With HSE06, we obtain for tetragonal ScRhSnAl4 (P4/mmm) a unit cell volume (7 atoms) of 124.6 Å³. Calculations on orthorhombic MnAlIn (Imma) with HSE03 (remark: not the ground state) yield a unit cell volume (Z = 4) of 253.5 Å³. Calculations on hexagonal VCo3B2 (P6/mmm) with OFR2 yield a unit cell volume of 55.70 Å³ and a number of formula units Z of 1. Calculations on orthorhombic GaSbTe (Pmc21) with rev-vdW-DF2 yield a unit cell volume (12 atoms) of 399.6 Å³. Calculations on SnZnO2 (Pm) with PBE+D3(BJ) yield a unit cell volume of 178.3 Å³ and a number of formula units Z of 3. Calculations on monoclinic GaInAsSb (C2/m) with PBEsol yield a unit cell volume of 179.6 Å³, a number of formula units Z of 2 and a volume per atom of 22.45 Å³. Calculations on triclinic AgScCr2O8·2H2O (P-1) with r²SCAN+rVV10 yield a unit cell volume of 195.5 Å³ and a number of atoms in the cell of 18. Calculations on monoclinic La2GaAl2 (C2/m) with r2SCAN yield a unit cell volume of 526.4 Å³, a number of atoms in the cell of 20 and a volume per atom of 26.32 Å³. Calculations on orthorhombic Na2ThF6 (Immm) with r2SCAN yield a unit cell volume (Z = 2) of 257.6 Å³. Calculations on orthorhombic CaRhSn2 (Cmcm) with r²SCAN+rVV10 yield a unit cell volume (16 atoms) of 350.1 Å³. Calculations on rhombohedral ordered ZnS0.2Se0.8 (R3m) with r²SCAN+D3(BJ)-ATM+SOC yield a unit cell volume (hexagonal axes, 30 atoms) of 654.6 Å³. With PBE, we obtain for alpha-gallium sesquioxide (R-3c) a unit cell volume (hexagonal axes) of 303.2 Å³ and a number of atoms in the cell of 30. Calculations on hexagonal TiNbAlC (P-6m2) with r2SCAN yield a unit cell volume (8 atoms) of 113.2 Å³. With MACE-MPA-0 (machine-learned potential), we obtain for tetragonal sodium orthotantalate (I-42m) a unit cell volume (Z = 2) of 265.8 Å³. With r²SCAN+rVV10, we obtain for cubic Rb2HgTe (Fm-3m) a unit cell volume (16 atoms) of 615.2 Å³. With r²SCAN+D4, we obtain for hexagonal AsP (P63mc) a unit cell volume (4 atoms) of 90.52 Å³. With r2SCAN, we obtain for orthorhombic Ti6Pd5Ge (Cmmm) a unit cell volume (24 atoms) of 372.5 Å³. Calculations on trigonal WPt2S4Se2 (P3m1) with rev-vdW-DF2 yield a unit cell volume of 176.4 Å³ and a number of atoms in the cell of 9. With r2SCAN, we obtain for orthorhombic MgCuGa (Imma) a unit cell volume of 184.3 Å³, a number of atoms in the cell of 12 and a volume per atom of 15.36 Å³. With r²SCAN+rVV10, we obtain for monoclinic Fe2VO5 (C2/m) a unit cell volume (Z = 4) of 411.2 Å³. Calculations on D022 Mn3Ga (I4/mmm) with PBEsol yield a unit cell volume (Z = 2) of 96.59 Å³. With HSE06, we obtain for monoclinic InBiO2 (C2/m) a unit cell volume of 133.4 Å³ and a number of atoms in the cell of 8. Calculations on tetragonal CsRb2I2Br (I4/mmm) with r²SCAN+rVV10 yield a unit cell volume of 577.3 Å³ and a number of formula units Z of 2. Calculations on pyrite-type CdSe2 with r²SCAN+rVV10 yield a unit cell volume of 292.7 Å³, a number of formula units Z of 4 and a volume per atom of 24.39 Å³.